With r²SCAN, we obtain for the (210) surface of MgZn3O4 in Pmn21 a r2SCAN energy change on adsorption of CH₄ without dissociation of -0.31 eV.